First-principles data

Calculations on orthorhombic AuNbRhRu [Pmmm] with r2SCAN meta-GGA yield a hull distance of 67 meV per atom, a cohesive energy of the solid of 5.65 eV/atom, a density of states at the Fermi level of 0.71 per eV per atom, an unrenormalized Sommerfeld coefficient γ_0 of 6.68 mJ/(mol K²), a volumetric mass density of 13.45 g/cm3 and a ΔE_f with SOC of -0.277 eV/atom.

Calculations on Sc4ZrAg [P4/mmm] with r2SCAN meta-GGA yield a hull distance of 59 meV per atom, a cohesive energy of the solid of 4.15 eV/atom, a density of states at the Fermi level of 0.91 per eV per atom, an unrenormalized Sommerfeld coefficient γ_0 of 12.90 mJ/(mol K²) and a volumetric mass density of 4.56 g/cm3.

With r2SCAN meta-GGA, we obtain for rhombohedral Hf2Mg2Pt3 [R-3m] a hull distance of 54 meV per atom, a cohesive energy of the solid of 5.70 eV/atom, a density of states at the Fermi level of 0.32 per eV per atom, an unrenormalized Sommerfeld coefficient γ_0 of 5.32 mJ/(mol K²), a volumetric mass density of 12.42 g/cm3 and a ΔE_f with SOC of -0.952 eV/atom.

With r2SCAN meta-GGA, we obtain for tetragonal Ni2TaZn [P4/mmm] a hull distance of 53 meV per atom, a cohesive energy of the solid of 4.91 eV/atom, a density of states at the Fermi level of 0.55 per eV per atom, an unrenormalized Sommerfeld coefficient γ_0 of 5.20 mJ/(mol K²), a volumetric mass density of 11.79 g/cm3 and a ΔE_f with SOC of -0.227 eV/atom.